r²SCAN gives orthorhombic YRhPt in Imma, #74 an energy above hull of 11 meV/atom, a cohesive energy of 6.07 eV/atom, a states at Fermi level of 0.77 per eV per atom, an unenhanced Sommerfeld coefficient of 5.46 mJ/(mol K²), a density of 11.84 g/cm³ and a formation energy with spin-orbit coupling of -0.985 eV/atom.
r²SCAN gives orthorhombic Th2Au3Zn in Imm2, #44 an energy above hull of 0.0 meV/atom, a cohesive energy of 4.64 eV/atom, a states at Fermi level of 0.57 per eV per atom, an unenhanced Sommerfeld coefficient of 8.10 mJ/(mol K²), a density of 13.9 g/cm³ and a formation energy with spin-orbit coupling of -0.738 eV/atom.
r²SCAN+U gives orthorhombic CaNiOs2O8 in Cmmm, #65 an energy above hull of 58 meV/atom, a states at Fermi level of 0.27 per eV per atom, an unenhanced Sommerfeld coefficient of 7.7 mJ/(mol K²), a density of 7.24 g/cm³ and a formation energy with spin-orbit coupling of -1.568 eV/atom.
r²SCAN gives hexagonal FeCoP in P-62m, #189 an energy above hull of 126 meV/atom, a cohesive energy of 4.56 eV/atom, a states at Fermi level of 0.15 per eV per atom, an unenhanced Sommerfeld coefficient of 1.08 mJ/(mol K²) and a density of 7.55 g/cm³.